Computed values

[PBE] CoPS [Pca21, No. 29]: unit cell volume (Z = 4) = 158.9 Å³
[r2SCAN] Ag2HgSiS4 [I-42m, No. 121]: volume of the unit cell = 358.2 Å³, number of atoms in the cell = 16, volume per atom = 22.39 Å³
[PBEsol] SiGe3 [R-3m, No. 166]: cell volume (hexagonal axes) = 528.9 Å³, number of atoms in the cell = 24
[r2SCAN] LiNbO3-type ZnTiO3 [R3c]: volume of the unit cell (hexagonal axes) = 307.8 Å³, number of atoms in the cell = 30
[r2SCAN] eta-Cu2In [P63/mmc, No. 194]: unit cell volume (6 atoms) = 89.55 Å³, volume per atom = 14.93 Å³
[r2SCAN+rVV10] In3Se4 [I-42m, No. 121]: unit cell volume = 427.1 Å³, number of formula units Z = 2
[PET-OMAD-S (machine-learned potential)] CuGaSe2 [P42/m]: unit-cell volume = 206.9 Å³, number of formula units Z = 2
[MS-B86bl] Nb2Co3Ir [R-3m]: unit cell volume (hexagonal axes) = 237.7 Å³, number of formula units Z = 3
[MACE-MPA-0 (machine-learned potential)] Si2CGe [C2, No. 5]: cell volume = 360.6 Å³, number of atoms in the cell = 24, volume per atom = 15.02 Å³
[r2SCAN+rVV10] TaPd2Ni [I4/mmm, No. 139]: volume of the unit cell = 113.1 Å³, number of formula units Z = 2
[HSE06] MgHfO3 [R-3, No. 148]: volume of the unit cell (hexagonal axes, 30 atoms) = 344.7 Å³
[PET-OMat-S (machine-learned potential)] BaSr2Sn3O6 [C2]: volume of the conventional unit cell = 451.4 Å³, number of atoms in the cell = 24
[PBEsol] Nb4GePN2 [P-6m2, No. 187]: unit cell volume = 107.8 Å³, number of atoms in the cell = 8
[r2SCAN+rVV10] BeSe [P-3m1, No. 164]: conventional cell volume = 73.76 Å³, number of atoms in the cell = 4, volume per atom = 18.44 Å³
[r2SCAN] WIr3Si4 [Pmc21, No. 26]: unit cell volume = 229.6 Å³, number of formula units Z = 2
[r2SCAN] Nb2Ni8TlSb2 [I4/mmm, No. 139]: unit cell volume = 415.0 Å³, number of atoms in the cell = 26, volume per atom = 15.96 Å³
[PET-OMat-S (machine-learned potential)] CrB-type NiB: unit cell volume = 64.20 Å³, number of atoms in the cell = 8
[MACE-MPA-0 (machine-learned potential)] Sr2GaNbO6 [P4/mmm, No. 123]: unit cell volume = 130.1 Å³, number of atoms in the cell = 10
[PBEsol+U] Cd3ZnSe4 [Cm]: unit cell volume (16 atoms) = 425.0 Å³
[rVV10] Y2S3 [P-3m1]: unit cell volume (5 atoms) = 127.4 Å³, volume per atom = 25.48 Å³
[HSE06] Ca2PdAuP2 [Amm2]: unit cell volume = 245.5 Å³, number of formula units Z = 2
[BLYP] Li9Bi2Sb [Immm, No. 71]: unit cell volume (Z = 2) = 458.7 Å³, volume per atom = 19.11 Å³
[r2SCAN+rVV10] Ti2CoPd2Si4 [P-3m1, No. 164]: unit cell volume (9 atoms) = 137.7 Å³
[r2SCAN] LiZnVO4 [R3]: cell volume V (hexagonal axes, 126 atoms) = 1632 Å³
[PBEsol] K2TeI6 [Fm-3m, No. 225]: volume of the conventional unit cell (Z = 4) = 1503 Å³
[r2SCAN] AgScGeSe3 [R3m, No. 160]: unit cell volume (hexagonal axes) = 430.0 Å³, number of formula units Z = 3
[HSE06] layered LiNbO2: unit cell volume = 75.27 Å³, number of atoms in the cell = 8
[r2SCAN+rVV10] KBa2Te2 [P4/nmm]: unit cell volume = 501.0 Å³, number of formula units Z = 2
[revTPSS] Cs2Hg3S4 [Ibam, No. 72]: unit cell volume (Z = 4) = 1076 Å³
[r2SCAN] La12Co6Ag [Im-3, No. 204]: unit cell volume (38 atoms) = 1050 Å³
[r2SCAN] rock-salt LaSb [Fm-3m, No. 225]: unit cell volume = 282.7 Å³, number of formula units Z = 4
[r2SCAN+rVV10] NaInSb2 [P-421m, No. 113]: unit cell volume = 239.9 Å³, number of atoms in the cell = 8